tetragonal Tl2Ac2Ti3O10 [I4/mmm] was studied in r2SCAN+rVV10, where its principal EFG component Vzz at the Tl site equals 8.79 ×10²¹ V/m², its asymmetry parameter of the electric field gradient at Tl equals 0.00, its principal EFG component Vzz at the Ac site equals 2.72 ×10²¹ V/m² and its asymmetry parameter of the electric field gradient at Ac equals 0.00.

tetragonal Ag4ZrSe4 [I-42m] was studied in r2SCAN+rVV10, where its principal EFG component Vzz at the Zr site equals 1.27 ×10²¹ V/m², its asymmetry parameter of the electric field gradient at Zr equals 0.00, its magnitude of the Zr quadrupole coupling constant equals 5.43 MHz, its highest zero-field quadrupole resonance frequency of the Zr nuclei equals 1.63 MHz, its principal EFG component Vzz at the Se site equals -3.59 ×10²¹ V/m² and its asymmetry parameter of the electric field gradient at Se equals 0.05.

Rb2MgGeCl6 [Fm-3m] was studied in r2SCAN+rVV10, where its principal EFG component Vzz at the Rb site equals 0.00 ×10²¹ V/m², its principal EFG component Vzz at the Mg site equals 0.00 ×10²¹ V/m², its principal EFG component Vzz at the Ge site equals 0.00 ×10²¹ V/m², its principal EFG component Vzz at the Cl site equals 9.81 ×10²¹ V/m², its asymmetry parameter of the electric field gradient at Cl equals 0.00 and its magnitude of the Cl quadrupole coupling constant equals 19.4 MHz.

C13H11NO4 [P-1] was studied in r2SCAN+rVV10, where its principal EFG component Vzz at the N site equals -7.35 ×10²¹ V/m², its asymmetry parameter of the electric field gradient at N equals 0.18, its magnitude of the N quadrupole coupling constant equals 3.63 MHz and its highest zero-field quadrupole resonance frequency of the N nuclei equals 2.89 MHz.

Within r²SCAN, MnTa6C3S6 [C2/m] is found to have a principal EFG component Vzz at the Mn site of -2.08 ×10²¹ V/m², an asymmetry parameter of the electric field gradient at Mn of 0.10, a magnitude of the Mn quadrupole coupling constant of 16.6 MHz and a highest zero-field quadrupole resonance frequency of the Mn nuclei of 4.96 MHz.

rhombohedral YMg2Pd9 [R-3m] was studied in r²SCAN, where its principal EFG component Vzz at the Y site equals 8.25 ×10²¹ V/m², its asymmetry parameter of the electric field gradient at Y equals 0.00, its principal EFG component Vzz at the Mg site equals 0.14 ×10²¹ V/m², its asymmetry parameter of the electric field gradient at Mg equals 0.00, its magnitude of the Mg quadrupole coupling constant equals 0.684 MHz and its highest zero-field quadrupole resonance frequency of the Mg nuclei equals 0.205 MHz.

monoclinic Ra3Pb(SO4)4 [Pm] was studied in r²SCAN, where its principal EFG component Vzz at the Pb site equals -7.91 ×10²¹ V/m² and its asymmetry parameter of the electric field gradient at Pb equals 0.46.

monoclinic C6H4LiNO3 [C2/c] was studied in r2SCAN+rVV10, where its principal EFG component Vzz at the Li site equals -0.078 ×10²¹ V/m², its asymmetry parameter of the electric field gradient at Li equals 0.37, its magnitude of the Li quadrupole coupling constant equals 0.075 MHz, its highest zero-field quadrupole resonance frequency of the Li nuclei equals 0.039 MHz, its principal EFG component Vzz at the N site equals 3.43 ×10²¹ V/m² and its asymmetry parameter of the electric field gradient at N equals 0.14.

cubic MnGa4 [Im-3m] was studied in r²SCAN, where its principal EFG component Vzz at the Mn site equals 0.00 ×10²¹ V/m², its principal EFG component Vzz at the Ga site equals -15.9 ×10²¹ V/m², its asymmetry parameter of the electric field gradient at Ga equals 0.00, its magnitude of the Ga quadrupole coupling constant equals 65.7 MHz and its highest zero-field quadrupole resonance frequency of the Ga nuclei equals 32.8 MHz.

tetragonal LaYSb [P4/nmm] was studied in r2SCAN+rVV10, where its principal EFG component Vzz at the Y site equals -3.81 ×10²¹ V/m², its asymmetry parameter of the electric field gradient at Y equals 0.00 and its asymmetry parameter of the electric field gradient at Sb equals 0.00.

Within r²SCAN, Nb4Zn2C [Fd-3m] is found to have a principal EFG component Vzz at the Zn site of 3.70 ×10²¹ V/m², an asymmetry parameter of the electric field gradient at Zn of 0.00, a magnitude of the Zn quadrupole coupling constant of 10.9 MHz, a highest zero-field quadrupole resonance frequency of the Zn nuclei of 3.28 MHz, a principal EFG component Vzz at the C site of -0.37 ×10²¹ V/m² and an asymmetry parameter of the electric field gradient at C of 0.00.

monoclinic CrIrO4 [P2/c] was studied in r2SCAN+U, where its principal EFG component Vzz at the Cr site equals 1.81 ×10²¹ V/m², its asymmetry parameter of the electric field gradient at Cr equals 0.95, its magnitude of the Cr quadrupole coupling constant equals 6.57 MHz and its highest zero-field quadrupole resonance frequency of the Cr nuclei equals 3.75 MHz.

trigonal HfTaN [P3m1] was studied in r²SCAN, where its principal EFG component Vzz at the Hf site equals -4.29 ×10²¹ V/m², its asymmetry parameter of the electric field gradient at Hf equals 0.00, its magnitude of the Hf quadrupole coupling constant equals 350 MHz, its highest zero-field quadrupole resonance frequency of the Hf nuclei equals 74.9 MHz, its principal EFG component Vzz at the Ta site equals -9.81 ×10²¹ V/m² and its asymmetry parameter of the electric field gradient at Ta equals 0.00.

Within r²SCAN, KNa2BO3 [Pmmn] is found to have a principal EFG component Vzz at the K site of -3.98 ×10²¹ V/m², an asymmetry parameter of the electric field gradient at K of 0.03, a magnitude of the K quadrupole coupling constant of 5.80 MHz, a highest zero-field quadrupole resonance frequency of the K nuclei of 2.90 MHz, a principal EFG component Vzz at the Na site of 0.84 ×10²¹ V/m² and an asymmetry parameter of the electric field gradient at Na of 0.54.

Y2MnSi2 [C2/m] was studied in r²SCAN, where its principal EFG component Vzz at the Mn site equals -1.86 ×10²¹ V/m², its asymmetry parameter of the electric field gradient at Mn equals 0.80, its magnitude of the Mn quadrupole coupling constant equals 14.9 MHz and its highest zero-field quadrupole resonance frequency of the Mn nuclei equals 4.06 MHz.

orthorhombic Y2PdSn4 [Amm2] was studied in r²SCAN, where its principal EFG component Vzz at the Pd site equals -0.79 ×10²¹ V/m², its asymmetry parameter of the electric field gradient at Pd equals 0.96, its magnitude of the Pd quadrupole coupling constant equals 12.6 MHz and its highest zero-field quadrupole resonance frequency of the Pd nuclei equals 3.37 MHz.